According to r²SCAN, trigonal ordered Mg0.5Zn0.5Se0.5S0.5 in P3m1, no. 156 has an E_f of -1.2 eV per atom.
According to a dielectric-dependent hybrid + SOC, K0.5Ag0.5NbO3/LaAlO3 on NdGaO3(001) has a ΔE_v (first layer relative to the second layer) of 0.613 eV, a calculated band gap E_g of the first layer of 2.43 eV and a calculated band gap E_g of the second layer of 5.44 eV.
At the r2SCAN+D3(BJ) level, rhombohedral CrSiTe3 in R-3, no. 148 (+2.4% uniaxial strain along [1-100]) shows a lowest optical phonon frequency at Γ (imaginary shown as negative) of 79.09 cm⁻¹.
At the r²SCAN level, hexagonal LaIrSn in P-62m, no. 189 shows a reflectivity for light of wavelength 450 nm of 51 %, a reflectivity for light of wavelength 550 nm of 47 %, a reflectivity for light of wavelength 633 nm of 49 % and a reflectivity for light of wavelength 650 nm of 47 %.
According to r2SCAN+rVV10, orthorhombic BiSbS in Pmmn, no. 59 has an E_f of -0.1 eV per atom.
According to r²SCAN, cubic ordered Ta0.75Nb0.25 in Fm-3m, no. 225 has a calculated VBM–CBM gap of 0.0 eV.
At the r²SCAN level, CaAuAl3 in I4mm shows a L* (CIELAB colour) of 81, a color coordinate a* of 1, a b* value of 1 and a chroma C* of 1.
At the r²SCAN level, Zr5HgC4 in R-3m (no spin) shows a volume of 15 Å³ per atom.